Computed values

Formula; Space group; Case; Theory; Result
UCaRbCl6; P-31c; -; r2SCAN+U; "electron density of states mass 8.5 m_e; effective density of conduction states at 300 K 6.3e+20 per cm³; distance to the next conduction band of its spin 0.00 eV; distance to the conduction bottom of the other spin 0.52 eV; hole density of states mass 37 m_e; effective density of valence states at 300 K 5.6e+21 per cm³"
CuLaBaS3; Pnma; temperature: 300, mass of: Cu, mass: 190.0; Boltzmann equation in the hybrid HSE06, with Cu's mass set to 190; "mean lattice thermal conductivity at 300 K by the Boltzmann equation in HSE06, with one element's mass changed 1.39 W/(m K); lattice thermal conductivity in its best direction at 300 K by the Boltzmann equation in HSE06, with one element's mass changed 1.74 W/(m K); lattice thermal conductivity in its worst direction at 300 K by the Boltzmann equation in HSE06, with one element's mass changed 1.19 W/(m K); ratio of the best direction's lattice thermal conductivity to the worst's at 300 K by the Boltzmann equation in HSE06, with one element's mass changed 1.46; mean lattice thermal conductivity with one isotope of each element at 300 K by the Boltzmann equation in HSE06, with one element's mass changed 1.39 W/(m K); mean width of the phonons, as a share of their frequency, at 300 K by the Boltzmann equation in HSE06, with one element's mass changed 4.29 %"